Calculated properties

Within r2SCAN+rVV10, Cs2Au2GeS4 (Fddd) is found to have a minimum germanium–sulfur bond distance d_min of 2.25 Å, a minimum gold–sulfur bond distance d_min of 2.31 Å and a minimum cesium–sulfur bond distance d_min of 3.50 Å.

ordered W0.5Mo0.5Cr (No. 225) was studied in r²SCAN, where its minimum molybdenum–chromium bond distance d_min equals 2.61 Å and its minimum tungsten–chromium bond distance d_min equals 2.61 Å.

Y3CTe (No. 63) was studied in r²SCAN, where its minimum yttrium–carbon bond distance d_min equals 2.50 Å and its minimum yttrium–tellurium bond distance d_min equals 3.14 Å.

Ti6FeNi5 (P2/m) was studied in r²SCAN, where its minimum titanium–nickel bond distance d_min equals 2.50 Å and its minimum titanium–iron bond distance d_min equals 2.57 Å.

Cs3UNp2Se6 (No. 12) was studied in r2SCAN+rVV10, where its minimum neptunium–selenium bond distance d_min equals 2.96 Å, its minimum uranium–selenium bond distance d_min equals 2.97 Å and its minimum cesium–selenium bond distance d_min equals 3.59 Å.

K2TlCdCl5 (Immm) was studied in r2SCAN+rVV10, where its minimum cadmium–chlorine bond distance d_min equals 2.50 Å, its minimum potassium–chlorine bond distance d_min equals 3.04 Å and its minimum thallium–chlorine bond distance d_min equals 3.61 Å.

Within r²SCAN, Na6VF12 (P-1) is found to have a minimum vanadium–fluorine bond distance d_min of 1.78 Å, a shortest F–F bond length of 2.01 Å and a minimum sodium–fluorine bond distance d_min of 2.15 Å.

Within r²SCAN, La2Zn3Sn6 (No. 63) is found to have a minimum zinc–tin bond distance d_min of 2.63 Å and a minimum lanthanum–tin bond distance d_min of 3.34 Å.

C12H18Cl4N2OZn (No. 2) was studied in r2SCAN+rVV10, where its minimum hydrogen–oxygen bond distance d_min equals 0.98 Å, its minimum nitrogen–hydrogen bond distance d_min equals 1.03 Å, its minimum hydrogen–carbon bond distance d_min equals 1.08 Å, its shortest C–C bond length equals 1.38 Å, its minimum hydrogen–chlorine bond distance d_min equals 2.16 Å and its minimum zinc–chlorine bond distance d_min equals 2.24 Å.

Within r2SCAN+rVV10, CsLaHgTe3 (No. 63) is found to have a minimum mercury–tellurium bond distance d_min of 2.81 Å, a minimum lanthanum–tellurium bond distance d_min of 3.22 Å and a minimum cesium–tellurium bond distance d_min of 3.81 Å.

Ag2HgSiSe3S (No. 8) was studied in r2SCAN+rVV10, where its minimum silicon–sulfur bond distance d_min equals 2.10 Å, its minimum silicon–selenium bond distance d_min equals 2.30 Å, its minimum silver–sulfur bond distance d_min equals 2.48 Å and its minimum mercury–selenium bond distance d_min equals 2.63 Å.

Within r²SCAN, Pd2MnIn (P4/mmm) is found to have a minimum palladium–indium bond distance d_min of 2.77 Å and a minimum palladium–manganese bond distance d_min of 2.77 Å.

La3Zn3Si (No. 44) was studied in r²SCAN, where its minimum zinc–silicon bond distance d_min equals 2.48 Å, its shortest Zn–Zn bond length equals 2.54 Å, its minimum lanthanum–zinc bond distance d_min equals 3.18 Å and its minimum lanthanum–silicon bond distance d_min equals 3.22 Å.

Within r²SCAN, LuSeF (Pnma) is found to have a minimum lutetium–fluorine bond distance d_min of 2.24 Å and a minimum lutetium–selenium bond distance d_min of 2.78 Å.

Within r²SCAN, Y2In5Ge (No. 47) is found to have a minimum yttrium–germanium bond distance d_min of 3.07 Å, a shortest In–In bond length of 3.13 Å and a minimum yttrium–indium bond distance d_min of 3.18 Å.

Ti4ZnInO2 (No. 187) was studied in r²SCAN, where its minimum titanium–oxygen bond distance d_min equals 2.09 Å, its minimum titanium–zinc bond distance d_min equals 2.76 Å and its minimum titanium–indium bond distance d_min equals 2.94 Å.

NbPtBe (Pnma) was studied in r²SCAN, where its minimum platinum–beryllium bond distance d_min equals 2.31 Å and its minimum niobium–beryllium bond distance d_min equals 2.61 Å.

YCoRh2B (No. 123) was studied in r²SCAN, where its minimum cobalt–boron bond distance d_min equals 2.00 Å, its minimum rhodium–boron bond distance d_min equals 2.09 Å and its minimum yttrium–rhodium bond distance d_min equals 2.89 Å.

HfMnRh2 (No. 123) was studied in r²SCAN, where its minimum hafnium–rhodium bond distance d_min equals 2.73 Å and its minimum manganese–rhodium bond distance d_min equals 2.73 Å.

Zr3Ta2Ga3 (No. 193) was studied in r²SCAN, where its shortest Ta–Ta bond length equals 2.74 Å and its minimum zirconium–gallium bond distance d_min equals 2.76 Å.

Within r²SCAN, RbAgBe2F6 (No. 15) is found to have a minimum beryllium–fluorine bond distance d_min of 1.51 Å, a minimum silver–fluorine bond distance d_min of 2.45 Å and a minimum rubidium–fluorine bond distance d_min of 2.78 Å.

Within r²SCAN, Ti6GaSn2 (No. 189) is found to have a minimum titanium–gallium bond distance d_min of 2.54 Å and a minimum titanium–tin bond distance d_min of 2.79 Å.

Within r2SCAN+rVV10, TlPbPS4 (No. 11) is found to have a minimum phosphorus–sulfur bond distance d_min of 2.04 Å, a minimum lead–sulfur bond distance d_min of 2.88 Å and a minimum thallium–sulfur bond distance d_min of 3.19 Å.

Within r2SCAN+U, Ca2MnScO6 (No. 14) is found to have a minimum manganese–oxygen bond distance d_min of 1.88 Å, a minimum scandium–oxygen bond distance d_min of 2.06 Å and a minimum calcium–oxygen bond distance d_min of 2.33 Å.